{"formula": "CaF2-type CoSi₂", "case": "gap: HSE06", "xc": "Meep, on r2SCAN", "mask-induced best-focus difference between two pitches [nm]": 5.4, "photomask dense-line image contrast [%]": 94.6}
{"formula": "tetragonal BaTiO3", "sg": "P4mm", "case": "Cr on Ba's site", "xc": "DD-RSH-CAM", "remark": "further charges may be stable; By its imaginary polar vibration the perfect crystal would distort at 0 K, and these numbers are for the undistorted form", "zero-phonon line energy E_ZPL for capture of a hole by the defect with charge 0 [eV]": 2.53}
{"formula": "ordered Mg₀.₂Hg₀.₈S₀.₆Te₀.₄", "sg": "#160", "xc": "MACE-MPA-0 (machine-learned potential)", "K_0 [GPa]": 40}
{"formula": "LaGd₃", "sg": "#194", "xc": "r2SCAN+rVV10", "volume per atom [A^3/atom]": 34.6}
{"formula": "(001) HfTi₂Pt₄Sb₄ surface", "sg": "#121", "case": "terminated by a half layer of HfSb₂ over 2 Pt, from the bulk band edges", "xc": "DFT-HSE06", "E_vac − E_CBM [eV]": 3.21}
{"formula": "CuHgGeF₆", "sg": "#5", "xc": "DFT-r2SCAN", "convex hull distance ΔE_hull [meV per atom]": 45, "cohesive energy [eV/atom]": 3.55, "volumetric mass density [g cm⁻³]": 4.32, "energy of formation including the spin-orbit interaction [eV/atom]": -2.048, "density of states at the Fermi level with spin-orbit coupling [per eV per atom]": 0.51}
{"formula": "Al₆NP₄As", "sg": "#156", "xc": "LC-ωPBE", "volume per atom [A^3/atom]": 18.6}
{"formula": "Na₄CuAgAs₂", "sg": "#12", "xc": "DFT-r2SCAN", "electron effective mass m_n* (density of states) [mₑ]": 0.86, "N_c at 300 K [cm⁻³]": 2e+19, "E_CB2 − E_CB1 [eV]": 0.01, "m_h* [mₑ]": 0.63, "hole density-of-states effective mass [mₑ]": 1.0, "hole effective density of states (Nv) at 300 K [cm⁻³]": 2.6e+19}